Calculated properties

Q: What does r2SCAN meta-GGA give for SrZrBi2O8 [C2/m]?
A: The calculated smallest direct gap is 0.553 eV.

Experimentally, ZnTiO3 (R-3) has a band gap of 3.1 eV.
Q: What does HSE06 hybrid DFT give for ZnTiO3 [P-1]?
A: The calculated smallest direct gap is 5.129 eV.

Task: estimate the DD-r²SCANH result for C6H10O3 [P32] (at 8 GPa).
Answer: calculated smallest direct gap 8.099 eV

Q: What does r2SCAN meta-GGA give for CsRbAuBr [F-43m]?
A: The calculated smallest direct gap is 3.661 eV.

Task: estimate the rMS-RPBEl result for ordered CsAl0.5In0.5C2O6 [P-1].
Answer: calculated smallest direct gap 3.975 eV

Q: What does DFT (PBEsol) give for ordered BiIn0.5Ga0.5CO [P3m1] (in the unit cell of Y2InGaC2O2)?
A: The calculated smallest direct gap is 1.166 eV.

Experimentally, Ga0.2In0.8P (alloy, F-43m) has a band gap of 1.54 eV (single crystal, 300 K, direct, absorption).
Q: What does r²SCAN+SOC give for In4GaP5 [I-4]?
A: The calculated smallest direct gap is 1.203 eV.

Task: estimate the r2SCAN meta-GGA result for CsAsO2 (cesium metaarsenite) [P3121].
Answer: calculated smallest direct gap 2.705 eV